{"compound": "Co16FeGe7O32", "space_group": "P-43m", "method": "r2SCAN meta-GGA", "maximum local moment m_max [μ_B]": 3.54, "magnetic polarization J [T]": 0.90, "absolute value of the spin polarization at EF [%]": 100, "energy of the lowest non-ferromagnetic order relative to the ferromagnetic state [meV per magnetic atom]": -42}
{"compound": "O3-type sodium chromite", "method": "r2SCAN+U", "maximum local moment m_max [μ_B]": 2.45, "magnetic polarization J [T]": 0.00, "energy of the lowest non-ferromagnetic order relative to the ferromagnetic state [meV per magnetic atom]": -19}
{"compound": "Ba4InO", "space_group": "Cmcm", "method": "r2SCAN+rVV10", "remark": "the magnetic order is undecided", "maximum local moment m_max [μ_B]": 0.06, "magnetic polarization J [T]": 0.06, "absolute value of the spin polarization at EF [%]": 66}
{"compound": "BiTi8O7", "space_group": "Cmmm", "method": "r2SCAN meta-GGA", "remark": "the magnetic order is undecided", "maximum local moment m_max [μ_B]": 0.29, "magnetic polarization J [T]": 0.05, "absolute value of the spin polarization at EF [%]": 26, "energy of the lowest non-ferromagnetic order relative to the ferromagnetic state [meV per magnetic atom]": 1}
{"compound": "shandite-type Ni3In2Se2", "method": "r2SCAN meta-GGA", "remark": "the magnetic order is undecided", "maximum local moment m_max [μ_B]": 0.08, "magnetic polarization J [T]": 0.02, "absolute value of the spin polarization at EF [%]": 20, "energy of the lowest non-ferromagnetic order relative to the ferromagnetic state [meV per magnetic atom]": 0.0}
{"compound": "Sr3LaFe4Zn4As8", "space_group": "P4mm", "method": "r2SCAN meta-GGA", "maximum local moment m_max [μ_B]": 2.80, "magnetic polarization J [T]": 0.00, "absolute value of the spin polarization at EF [%]": 0.00, "energy of the lowest non-ferromagnetic order relative to the ferromagnetic state [meV per magnetic atom]": -178}
{"compound": "CoZn", "space_group": "P4/mmm", "method": "r2SCAN meta-GGA", "remark": "the magnetic order is undecided", "maximum local moment m_max [μ_B]": 1.49, "magnetic polarization J [T]": 0.67, "absolute value of the spin polarization at EF [%]": 1}
{"compound": "YVNi", "space_group": "P4/nmm", "method": "r2SCAN meta-GGA", "maximum local moment m_max [μ_B]": 1.27, "magnetic polarization J [T]": 0.00, "absolute value of the spin polarization at EF [%]": 0.00, "energy of the lowest non-ferromagnetic order relative to the ferromagnetic state [meV per magnetic atom]": -31}
{"compound": "Fe2GaSi", "space_group": "Fm-3m", "method": "r2SCAN meta-GGA", "remark": "the magnetic order is undecided", "maximum local moment m_max [μ_B]": 0.84, "magnetic polarization J [T]": 0.00, "absolute value of the spin polarization at EF [%]": 0.00, "energy of the lowest non-ferromagnetic order relative to the ferromagnetic state [meV per magnetic atom]": -4}
{"compound": "AlMoO3", "space_group": "P6_3/mmc", "method": "r2SCAN+U", "maximum local moment m_max [μ_B]": 1.79, "magnetic polarization J [T]": 0.00, "energy of the lowest non-ferromagnetic order relative to the ferromagnetic state [meV per magnetic atom]": -81}
{"compound": "CsVF3", "space_group": "P63/mmc", "method": "r2SCAN+U", "maximum local moment m_max [μ_B]": 2.21, "magnetic polarization J [T]": 0.00, "energy of the lowest non-ferromagnetic order relative to the ferromagnetic state [meV per magnetic atom]": -116.4}
{"compound": "Ca2CuTaO6", "space_group": "P2_1/c", "method": "r2SCAN meta-GGA", "maximum local moment m_max [μ_B]": 1.02, "magnetic polarization J [T]": 0.00, "energy of the lowest non-ferromagnetic order relative to the ferromagnetic state [meV per magnetic atom]": -48}
{"compound": "MnNiGa2", "space_group": "C2/m", "method": "r2SCAN meta-GGA", "maximum local moment m_max [μ_B]": 3.29, "magnetic polarization J [T]": 0.00, "absolute value of the spin polarization at EF [%]": 0.00}
{"compound": "NaTi2O4", "space_group": "Fd-3m", "method": "r2SCAN meta-GGA", "maximum local moment m_max [μ_B]": 0.26, "magnetic polarization J [T]": 0.11, "absolute value of the spin polarization at EF [%]": 25, "energy of the lowest non-ferromagnetic order relative to the ferromagnetic state [meV per magnetic atom]": 4}
{"compound": "Cu7O3", "space_group": "Pmmm", "method": "r2SCAN meta-GGA", "maximum local moment m_max [μ_B]": 0.58, "magnetic polarization J [T]": 0.00, "absolute value of the spin polarization at EF [%]": 0.00, "energy of the lowest non-ferromagnetic order relative to the ferromagnetic state [meV per magnetic atom]": -37.3}
{"compound": "CaAg3Zn2V2O12", "space_group": "Pn-3", "method": "r2SCAN meta-GGA", "remark": "the magnetic order is undecided", "maximum local moment m_max [μ_B]": 0.13, "magnetic polarization J [T]": 0.05, "absolute value of the spin polarization at EF [%]": 93}